First-principles data

Calculations on the (110) MgHfTeO6 surface (space group P4_2nm) with r2SCAN yield a surface energy γ of 1.3 J m⁻². With r2SCAN+rVV10, we obtain for La6GeAs2Te3 (space group C2/m) an elastic constant C44 of 65.9 GPa, an elastic constant C55 of 30.5 GPa, an elastic constant C66 of 25.3 GPa, an elastic constant C15 of 19.3 GPa, an elastic constant C25 of -10.5 GPa and an elastic constant C35 of -8.2 GPa. With r2SCAN shifted to the HSE06 gap, we obtain for Ba2Cd(HPO4)2(H2PO4)2 (space group P2_1/c) an index of refraction along b at a wavelength of 589 nm of 1.62, a refractive index at 589 nm in a direction 31° from the a axis of 1.63 and a n(589 nm) at 20° from c of 1.66. With r2SCAN, we obtain for Li5Be2Si2 (space group P-3m1) a mean atomic volume of 12 Å³/atom.